RaRu2Xe5F22 (space group Fmmm) / r²SCAN / μ_Ru: 1.62 Bohr magnetons
RbCoFe2Br8 (space group P1) / r2SCAN+U+rVV10 / μ_Co: -2.62 Bohr magnetons
CaNi$_{4}$Zn (space group F$\bar{4}$3m) / r²SCAN / μ_Ca: -0.03 Bohr magnetons / μ_Ni: 0.43 Bohr magnetons
Cs2Cu2VTe4 (space group C222) / r2SCAN+rVV10 / μ_V: 1.43 Bohr magnetons / μ_Te: -0.06 Bohr magnetons
Sc2NbMn5B2 (space group P4/mbm) / r²SCAN / μ_Sc: -0.34 Bohr magnetons / μ_Nb: -0.93 Bohr magnetons / μ_B: -0.25 Bohr magnetons
CrSe$_{6}$V$_{3}$ (space group P$\bar{1}$) / r²SCAN / μ_Cr: 3.09 Bohr magnetons
Ba$_{5}$GaPd$_{2}$ (space group I4/mcm) / r²SCAN / μ_Ga: -0.03 Bohr magnetons
CuKNpS$_{3}$ (space group Cmcm) / r²SCAN / μ_Cu: -0.06 Bohr magnetons / μ_Np: 2.98 Bohr magnetons